First-principles data

| Compound | Symmetry | Case | Theory | Remark | DFT-RPBE CO2 dissociation barrier starting from the gas-phase molecule [eV] |
|---|---|---|---|---|---|
| Al2Zn | P-3m1, #164 | (0001)-oriented surface | RPBE | on the Al side of (0001), nearest to Al | 0.701 |